Computed values

r2SCAN+rVV10 with HSE06 band edges predicts that Sn incorporated on the Sb sublattice in monoclinic SbAsO4 (space group #11) (in the growth that favours it most) has a formation energy at the VBM for charge state 0 of 1.84 eV and a formation energy at the VBM for charge state -1 of 3.73 eV. r2SCAN meta-GGA gives Sc4AgZn3 (space group R-3m) (remark: metallic, and in good metals electrons carry most of the heat) a ratio of bulk modulus to shear modulus of 1.87, a longitudinal speed of sound of 5.19 km s⁻¹, a shear sound velocity of 2.90 km s⁻¹, a mean sound speed of 3.23 km s⁻¹, a characteristic Debye temperature Θ of 361 K and a minimum phonon thermal conductivity of 0.86 W/(m·K). r2SCAN meta-GGA predicts that beta-LiSn (space group I41/amd) (remark: metallic, and in good metals electrons carry most of the heat) has a κ_e (Wiedemann–Franz, 300 K) of 34 W/(m·K), a ratio of bulk modulus to shear modulus of 2.09, a longitudinal speed of sound of 3.61 km s⁻¹, a shear sound velocity of 1.95 km s⁻¹, a mean sound speed of 2.18 km s⁻¹, a characteristic Debye temperature Θ of 234 K and a minimum phonon thermal conductivity of 0.55 W/(m·K). r2SCAN meta-GGA predicts that Sc5CS4 (space group I4/m) has an average Sc Bader charge of 1.68 e, an average C Bader charge of -2.27 e and an average S Bader charge of -1.53 e. r2SCAN+U predicts that monoclinic UMo5O16 has an electron effective mass along [010] of 26 m_0. r2SCAN meta-GGA gives Sc6Pd5Al (space group Cmmm) an ε_2^inter(3 eV) of 6.4 and an ε_2^inter(5 eV) of 12. r2SCAN meta-GGA predicts that B1 HoP has a lightness in the CIE L*a*b* color space of 66, a CIE a* of 2, a CIE 1976 b* coordinate of 2 and a CIELAB chroma C* of 2. r2SCAN with HSE06 band edges gives P incorporated on the S sublattice in monoclinic Rb2Ag4S3 (space group #12) (site 4i at 0.03 0 0.77) an unpaired electron count at charge 0 of 1 and an unpaired electron count at charge -1 of 0.00.